First-principles data

ScAl3O6 (R3) by PBEsol -> conventional cell volume (hexagonal axes, 30 atoms) 277.3 Å³, volume per atom 9.243 Å³